r2SCAN+rVV10 run on BaSrIn2Cl6 in R3 finished: avg. Bader charge (Ba) = 1.60 e, avg. Bader charge (Sr) = 1.63 e, avg. Bader charge (In) = 0.76 e, avg. Bader charge (Cl) = -0.79 e
r2SCAN+rVV10 run on Y3Sr2Te6 in C2/m, no. 12 finished: avg. Bader charge (Sr) = 1.45 e, avg. Bader charge (Y) = 1.81 e, avg. Bader charge (Te) = -1.39 e
r2SCAN+rVV10 run on Bi7Pt2Ba3 in P2/m, no. 10 finished: avg. Bader charge (Ba) = 1.27 e, avg. Bader charge (Pt) = -1.03 e, avg. Bader charge (Bi) = -0.25 e
r2SCAN run on GaZnSc in P63mc, no. 186 finished: avg. Bader charge (Sc) = 1.50 e, avg. Bader charge (Zn) = -0.60 e, avg. Bader charge (Ga) = -0.90 e
r2SCAN run on Sc6BiO12 in R-3, no. 148 finished: avg. Bader charge (Bi) = 2.66 e, avg. Bader charge (Sc) = 2.12 e, avg. Bader charge (O) = -1.28 e
r2SCAN+rVV10 run on Bi4Sb3Te in Pm, no. 6 finished: avg. Bader charge (Bi) = 0.33 e, avg. Bader charge (Sb) = -0.29 e, avg. Bader charge (Te) = -0.47 e
r2SCAN+rVV10 run on Cs4BrCl3 in Cmmm finished: avg. Bader charge (Cs) = 0.85 e, avg. Bader charge (Br) = -0.83 e, avg. Bader charge (Cl) = -0.86 e
r2SCAN run on ZnCo14Fe in Amm2, no. 38 finished: avg. Bader charge (Fe) = 0.28 e, avg. Bader charge (Co) = -0.02 e, avg. Bader charge (Zn) = 0.02 e